Calculated properties

## Ag$_2$GaVO$_2$(AsO$_4$)$_2$ in Pna2$_1$
r2SCAN+rVV10 results
net magnetic moment: 0.00 μB/formula unit